DFT results

Calculations on MnSiB$_2$O$_6$ (space group R-3, #148) (temperature: 300 K) with r2SCAN+U yield a median free path (heat carriers) of 33 nm, a median speed (heat carriers) of 4.7 km/s and a median lifetime (heat carriers) of 6.8 ps.
With r²SCAN, we obtain for Cu$_2$BaSiSeS$_3$ (space group P1, #1) (temperature: 300 K) a median free path (heat carriers) of 6.4 nm, a median speed (heat carriers) of 1.8 km/s and a median lifetime (heat carriers) of 3.4 ps.
With r²SCAN, we obtain for Mg$_2$Ba$_2$B$_2$TeO$_{10}$ (space group Cmce, #64) (temperature: 300 K) a median free path (heat carriers) of 13 nm, a median speed (heat carriers) of 2.8 km/s and a median lifetime (heat carriers) of 5.6 ps.
Calculations on SrCaP2 (space group P-62m) (at 600 K) with r2SCAN+rVV10 yield a median free path (heat carriers) of 19 nm, a median speed (heat carriers) of 3.0 km/s and a median lifetime (heat carriers) of 5.5 ps.
Calculations on the strontium thulium tantalum oxide Sr$_2$TmTaO$_6$ (space group P2$_1$/c, #14) (temperature: 600 K) with r²SCAN yield a median free path (heat carriers) of 8.5 nm, a median speed (heat carriers) of 2.7 km/s and a median lifetime (heat carriers) of 3.2 ps.
With r²SCAN, we obtain for the praseodymium tin sulfide Pr$_2$SnS$_5$ (space group Pbam, #55) (temperature: 300 K) a median free path (heat carriers) of 10 nm, a median speed (heat carriers) of 2.2 km/s and a median lifetime (heat carriers) of 4.5 ps.
Calculations on Mo$_2$ScO$_7$F (space group P2/c, #13) (temperature: 600 K) with r²SCAN yield a median free path (heat carriers) of 4.5 nm, a median speed (heat carriers) of 2.9 km/s and a median lifetime (heat carriers) of 1.8 ps.
With r2SCAN+U, we obtain for the nickel oxide Ni$_5$O$_6$ (space group C2/m, #12) (temperature: 600 K) a median free path (heat carriers) of 20 nm, a median speed (heat carriers) of 3.6 km/s and a median lifetime (heat carriers) of 4.8 ps.
With r²SCAN, we obtain for the hafnium germanide Hf$_5$Ge$_3$ (space group P6$_3$/mcm, #193) (temperature: 600 K) a median free path (heat carriers) of 31 nm, a median speed (heat carriers) of 2.4 km/s and a median lifetime (heat carriers) of 13 ps.
Calculations on Ca$_2$P$_2$Se$_6$ (space group P2$_1$/c, #14) (temperature: 300 K) with r²SCAN yield a median free path (heat carriers) of 19 nm, a median speed (heat carriers) of 2.0 km/s and a median lifetime (heat carriers) of 8.8 ps.
Calculations on the manganese tin oxide MnSn$_2$O$_6$ (space group P4$_2$/mnm, #136) (temperature: 300 K) with r2SCAN+U yield a median free path (heat carriers) of 110 nm, a median speed (heat carriers) of 3.8 km/s and a median lifetime (heat carriers) of 24 ps.
With r²SCAN, we obtain for the Ru-Ga compound RuGa$_2$ (space group Fddd, #70) (temperature: 600 K) a median free path (heat carriers) of 9.3 nm, a median speed (heat carriers) of 2.7 km/s and a median lifetime (heat carriers) of 2.9 ps.